## neodymium aluminum oxide Nd4Al2O9 (space group P21/c)
r2SCAN results
modulus of rigidity (G): 62.0 GPa
Young's modulus (Y): 160 GPa
Poisson's ratio: 0.29
density: 5.68 g/cm^3
incompressibility K: 128 GPa
universal elastic anisotropy (AU): 0.07

## YCo3Sn2 intermetallic (space group P6/mmm)
r2SCAN results
real part of the dielectric function at 633 nm: 1.2
imaginary part of the dielectric function at 633 nm: 18

## calcium chromium tantalum oxide Ca2CrTaO6 (space group P21/c)
r2SCAN+U results
average QTAIM charge of Ca: 1.60 e
average QTAIM charge of Cr: 1.90 e
average QTAIM charge of Ta: 2.97 e
average QTAIM charge of O: -1.35 e

## barium molybdenum nitride Ba5Mo2N7 (space group P-1), (111) surface plane, Ba-terminated, with Ba, N, N, N, 2 Ba, BaN, N, N and Mo beneath
r2SCAN results
remark: The ionisation energy lies outside the usual range, so it may be wrong
Δz of surface Ba (positive away from the slab center): -0.33 angstrom